Computed values

Within r2SCAN with HSE06 band edges, vanadium incorporated on the Cu sublattice in delafossite CuInO2 [R-3m] (remark: further charges may be stable) is found to have an E(+/2+) - E_VBM of 0.51 eV and an E_CBM - E(+/2+) of 1.17 eV.
Within HSE06, B incorporated on the Si sublattice in beta-Si3N4 [P63/m] is found to have an E(−/0) - E_VBM of 0.81 eV and an E_CBM - E(−/0) of 4.97 eV.
H at an interstitial site in LiC2O2 [C2/m] was studied in DD-RSH-CAM, where its E(−/+) - E_VBM equals 3.11 eV and its E_CBM - E(−/+) equals 2.44 eV.
Br incorporated on the Te sublattice in BiSiTe3 [P-31m] was studied in r2SCAN+rVV10 with HSE06 band edges, where its E(−/+) - E_VBM equals 0.84 eV and its E_CBM - E(−/+) equals 0.34 eV.
N incorporated on the Sn sublattice in Ba3Sn2 [P43212] was studied in r2SCAN with HSE06 band edges, where its E(−/+) - E_VBM equals 0.49 eV and its E_CBM - E(−/+) equals 0.26 eV.
Within r²SCAN, Sn incorporated on the In sublattice complexed with F at an interstitial site in bixbyite In2O3 [Ia-3] (remark: Sn_In–F_i(+1) is lower with its parts further apart) is found to have an E(0/+) - E_VBM of -0.01 eV.
Within r2SCAN+rVV10 with HSE06 band edges, Sm incorporated on the Ge sublattice in orthorhombic GeS (remark: further charges may be stable; 4f levels left out) is found to have an E(0/+) - E_VBM of 1.66 eV and an E_CBM - E(0/+) of 0.03 eV.
Ti incorporated on the Hf sublattice complexed with H at an interstitial site in hafnon (HfSiO4) was studied in HSE06, where its E(0/+) - E_VBM equals 3.33 eV, its E_CBM - E(0/+) equals 3.91 eV, its E(2−/0) - E_VBM equals 5.24 eV, its E_CBM - E(2−/0) equals 2.00 eV, its E(3−/2−) - E_VBM equals 6.54 eV and its E_CBM - E(3−/2−) equals 0.70 eV.
Within r2SCAN with HSE06 band edges, Cu at an interstitial site in BeCN2 [I-42d] is found to have an E(+/2+) - E_VBM of 1.39 eV and an E_CBM - E(+/2+) of 4.42 eV.
A Ga-site vacancy in ordered Ga0.5Al0.5Sb [R3m] was studied in HSE06, where its E(−/0) - E_VBM equals 0.03 eV and its E_CBM - E(−/0) equals 1.02 eV.
In incorporated on the Cd sublattice in HgCd2S3 [Cc] (4a site at (0.5, 0.08, 0.5)) was studied in DD-RSH-CAM, where its E(0/+) - E_VBM equals 1.92 eV and its E_CBM - E(0/+) equals 0.01 eV.
Within r2SCAN with HSE06 band edges, a Ga antisite on the Sc site in Sc3GaO6 [R-3] (remark: further charges may be stable) is found to have an E(0/+) - E_VBM of 0.89 eV and an E_CBM - E(0/+) of 5.37 eV.
Cu at an interstitial site in TeSe2 [R-3m] was studied in r2SCAN+rVV10 with HSE06 band edges, where its E(0/+) - E_VBM equals 0.41 eV and its E_CBM - E(0/+) equals 0.00 eV.
An O-site vacancy in CuNbO3 [C2/m] (Wyckoff site 4i, x = 0.13, y = 0, z = 0.44) was studied in r2SCAN with HSE06 band edges (remark: further charges may be stable), where its E(0/2+) - E_VBM equals 1.51 eV and its E_CBM - E(0/2+) equals 0.70 eV.
A native Ba interstitial in BaTi4O9 [Pmmn] was studied in r2SCAN with HSE06 band edges (remark: further charges may be stable), where its E(+/2+) - E_VBM equals 3.90 eV and its E_CBM - E(+/2+) equals 0.53 eV.
An O-site vacancy complexed with H at an interstitial site in InGaZnO4 [P2/m] (chemically ordered alloy) was studied in PBE0 (remark: v_O–H_i(+3) may not be converged), where its E(+/3+) - E_VBM equals 2.22 eV.